DFT results

Ir2VAl (Fm-3m, No. 225) by DFT (LDA) -> cell volume V (16 atoms) 215.6 Å³
KLi2PS4 (I-42m) by DFT-PBE -> unit cell volume 350.4 Å³, number of formula units Z 2
Mg3HgS2SeTe (Cm, No. 8) by DFT-PBEsol -> unit cell volume 424.1 Å³, number of formula units Z 2
SrSiSO6 (P312, No. 149) by r2SCAN+rVV10 -> unit cell volume (9 atoms) 98.75 Å³, volume per atom 10.97 Å³
Mg2CdZn2S5 (R3m, No. 160) by MACE-MPA-0 (machine-learned potential) -> cell volume (hexagonal axes, 30 atoms) 677.4 Å³
4H-elemental silver by SCC-DFTB (tight binding) -> unit cell volume (4 atoms) 77.06 Å³
RuGe (Pm-3m) by WC -> volume of the conventional unit cell 27.55 Å³, number of formula units Z 1, volume per atom 13.78 Å³
SbTeI (antimony telluroiodide) (C2/m, No. 12) by DFT-PBEsol -> cell volume V 412.8 Å³, number of formula units Z 4
HfZrCuSi4 (Cmcm, No. 63) by DFT-r2SCAN -> unit cell volume 441.0 Å³, number of formula units Z 4
InAu2Sb (Pm, No. 6) by HSEsol+SOC (remark: doubtful: it relaxed to a cell whose proportions differ from the given one's by over 8%) -> unit cell volume 83.98 Å³, number of atoms in the cell 4
Bi12TiO20 (I23, No. 197) by PBE0 -> volume of the unit cell 1072 Å³, number of atoms in the cell 66
InGa2BP4 (Pm, No. 6) by MACE-MPA-0 (machine-learned potential) -> unit-cell volume (8 atoms) 158.0 Å³